Q: What does r2SCAN+U, harmonic, at constant volume give for AlTiBO5 [P-1]?
A: The phonon heat capacity at 298 K in the harmonic approximation (r2SCAN+U) is 123.2 J/(mol K).

Q: What does r2SCAN+U, harmonic, at constant volume give for tungsten trioxide (WO3) [Cc]?
A: The phonon heat capacity at 298 K in the harmonic approximation (r2SCAN+U) is 71.2 J/(mol K).
As measured, WO3 (P21/c) has a heat capacity of 73.76 J/(mol K) (298 K).